{"formula": "Pt₃AuSb₈", "sg": "R3̄, #148", "xc": "r²SCAN", "ΔH_f [eV atom⁻¹]": -0.4}
{"formula": "RuAsP", "sg": "Pmn2₁, #31", "xc": "r²SCAN", "ΔH_f [eV atom⁻¹]": -0.6}
{"formula": "GdAu2Mg", "sg": "Fm-3m", "xc": "PBEsol", "ΔH_f [eV atom⁻¹]": -0.8}
{"formula": "Ti₂NiB₂", "sg": "P4/mbm, #127", "xc": "r²SCAN", "ΔH_f [eV atom⁻¹]": -0.8}
{"formula": "IrZn₄C₃", "sg": "P3̄m1, #164", "xc": "r²SCAN", "ΔH_f [eV atom⁻¹]": 0.0}
{"formula": "LiAcPH", "sg": "P4/nmm", "xc": "r²SCAN", "ΔH_f [eV atom⁻¹]": -1.1}
{"formula": "AgCuIn2Se4", "sg": "I-4", "xc": "r2SCAN+rVV10", "ΔH_f [eV atom⁻¹]": -0.5}
{"formula": "TaCl₃Br", "sg": "C2/m, #12", "xc": "r2SCAN+D3(BJ)", "ΔH_f [eV atom⁻¹]": -1.5}
{"formula": "Ru₂CuAl₃", "sg": "Cmmm, #65", "xc": "r²SCAN", "ΔH_f [eV atom⁻¹]": -0.7}
{"formula": "CuAgMnSiS₄", "sg": "I4̄, #82", "xc": "WC", "remark": "doubtful: it includes the strain energy of another functional's geometry", "ΔH_f [eV atom⁻¹]": -0.4}
{"formula": "Mg₂Cu₆P₅", "sg": "I4/mmm, #139", "xc": "r²SCAN", "ΔH_f [eV atom⁻¹]": -0.2}
{"formula": "PtAgCu2", "sg": "Cmmm", "xc": "PET-OMat-S (machine-learned potential)", "ΔH_f [eV atom⁻¹]": -0.1}
{"formula": "Ru2PdNiSiGe3", "sg": "Cm", "xc": "PET-OMat-S (machine-learned potential)", "ΔH_f [eV atom⁻¹]": -0.3}
{"formula": "Cd₅OS₄", "sg": "I4̄m2, #119", "xc": "r2SCAN+rVV10", "ΔH_f [eV atom⁻¹]": -0.8}
{"formula": "MnSeF", "sg": "P3m1, #156", "xc": "r²SCAN", "remark": "doubtful: it includes the strain energy of another functional's geometry", "ΔH_f [eV atom⁻¹]": -1.5}
{"formula": "CuRuO₃F", "sg": "P1̄, #2", "xc": "r²SCAN", "ΔH_f [eV atom⁻¹]": -1.1}
{"formula": "lithium ytterbium oxide", "sg": "I4₁/amd, #141", "xc": "r²SCAN", "ΔH_f [eV atom⁻¹]": -2.9}
{"formula": "Pt2Se3", "sg": "R-3m", "xc": "vdW-DF-cx", "ΔH_f [eV atom⁻¹]": -0.3}
{"formula": "TaSi₃C₄", "sg": "Amm2, #38", "xc": "MACE-MPA-0 (machine-learned potential)", "ΔH_f [eV atom⁻¹]": 0.0}
{"formula": "DyH₂Br", "sg": "R3̄m, #166", "xc": "r2SCAN+rVV10", "ΔH_f [eV atom⁻¹]": -1.3}
{"formula": "GdZnSn", "sg": "P6₃/mmc, #194", "xc": "r²SCAN", "ΔH_f [eV atom⁻¹]": -0.6}
{"formula": "C₁₃H₁₄Co", "sg": "Pc, #7", "xc": "r2SCAN+rVV10", "ΔH_f [eV atom⁻¹]": 0.0}
{"formula": "SnPd₂Cu", "sg": "P4/mmm, #123", "xc": "MS2", "remark": "doubtful: it includes the strain energy of another functional's geometry", "ΔH_f [eV atom⁻¹]": -0.4}
{"formula": "La₂Ir₃PdSi₄", "sg": "P4̄m2, #115", "xc": "vdW-DF3-opt2", "ΔH_f [eV atom⁻¹]": -1.0}